Simulation summary

LDA gives CsRbNbVN4 in F-43m a unit cell volume (Z = 4) of 600.8 Å³ and a volume per atom of 18.77 Å³.